La3RhSe2 [Immm] by r²SCAN => volume of the conventional unit cell (12 atoms) 339.8 Å³
ZrNb3O8 [Cm] by GGA-PBEsol => volume of the conventional unit cell 331.3 Å³, number of formula units Z 2
Ca3Pd3Ge2 [Pnma] by r²SCAN => volume of the conventional unit cell (Z = 4) 683.2 Å³
Sr2MgIrO6 [Fm-3m] by r²SCAN => volume of the conventional unit cell 489.6 Å³, number of formula units Z 4, volume per atom 12.24 Å³
MoCo2 [Fd-3m] by SevenNet-0 (machine-learned potential) => volume of the conventional unit cell 293.8 Å³, number of atoms in the cell 24
La3Ni2Ga2 [Pbcm] by r²SCAN => volume of the conventional unit cell (Z = 4) 626.1 Å³
KNa5(O2)3 [Amm2] by r²SCAN => volume of the conventional unit cell (24 atoms) 314.4 Å³
AuFeOTe [Cmme] by GGA-PBE => volume of the conventional unit cell (16 atoms) 309.4 Å³
CuGaSnSe4 [I-4] by PET-OMat-S (machine-learned potential) => volume of the conventional unit cell (Z = 2) 363.3 Å³
YLi5F8 [I-4m2] by GGA-PBEsol => volume of the conventional unit cell 278.8 Å³, number of atoms in the cell 28
K2CeY2Zr2O10 [I4/mmm] by r²SCAN => volume of the conventional unit cell (Z = 2) 506.9 Å³
Ca3SrO4 [Cmmm] by optPBE-vdW => volume of the conventional unit cell 240.5 Å³, number of atoms in the cell 16
ScZr2TiBi2 [I4mm] by r²SCAN => volume of the conventional unit cell (Z = 2) 285.2 Å³
Mg2Pd2Al [Immm] by GGA-PBEsol => volume of the conventional unit cell 171.8 Å³, number of atoms in the cell 10
MgCdS2 [R3m] by r²SCAN => volume of the conventional unit cell (hexagonal axes) 287.8 Å³, number of atoms in the cell 12
Zn2GeS4 [I-42m] by r²SCAN => volume of the conventional unit cell (14 atoms) 297.4 Å³, volume per atom 21.24 Å³
Ca6MgAg2 [Immm] by r²SCAN => volume of the conventional unit cell (Z = 4) 1185 Å³
Zr2PtNi [P4/mmm] by EAM (force field) (remark: doubtful: it relaxed to a cell whose proportions differ from the given one's by over 8%) => volume of the conventional unit cell 70.91 Å³, number of formula units Z 1, volume per atom 17.73 Å³
YBiTeSe [R3m] by SevenNet-l3i5 (machine-learned potential) => volume of the conventional unit cell (hexagonal axes) 365.4 Å³, number of formula units Z 3
rock-salt cesium chloride [Fm-3m] by GGA-PBEsol => volume of the conventional unit cell (Z = 4) 328.6 Å³, volume per atom 41.07 Å³
Y2O2(O2) [C2/m] by HSE06 => volume of the conventional unit cell (Z = 2) 153.7 Å³
BaSrHgP2 [Cmc21] by SevenNet-l3i5 (machine-learned potential) => volume of the conventional unit cell 581.2 Å³, number of formula units Z 4, volume per atom 29.06 Å³
AlV2O4 [C2/m] by r2SCAN+U => volume of the conventional unit cell 565.0 Å³, number of formula units Z 8
Ni4GeSi3 [Pm] by LDA => volume of the conventional unit cell 94.12 Å³, number of formula units Z 1